Computed values

[r2SCAN] Ta₃ZrLaO₁₁ (C2): hole mass (along a) = 0.98 m_e, hole mass (along b) = 1.8 m_e, hole mass (normal to the ab plane) = 22 m_e
[r2SCAN with HSE06 band edges] SrAl2O4 (P21), Pr on Sr's site, site 2a at 0.2 0 0.03 (remark: further charges may be stable): unpaired electrons outside 4f shells (charge +1) = 0.00, unpaired electrons outside 4f shells (charge 0) = 1
[r2SCAN] DyKSe₄ (P4/nbm): electronic permittivity by r2SCAN = 6.70
[r2SCAN+rVV10] SrRhSb (P21/c): calculated band gap with spin-orbit coupling = 0.00 eV
[r2SCAN+U] Mo₂GaMnNiLi₃O₈ (C222): bulk modulus = 151 GPa
[HSE06] C₁₂H₁₀ClN₃O₄ (P1̄): calculated band gap = 3.0 eV
[LDA] Al₃Cd₄AgBa₂ (P4̄m2), lattice parameters set to Ba₂AgIn₄Al₃ values: calculated band gap = 0.0 eV
[r2SCAN+rVV10 shifted to the HSE06 gap] CaAl₆S₄O₂₈H₁₂ (R3̄m): refractive index at 589 nm (across c) = 1.60, refractive index at 589 nm (along c) = 1.61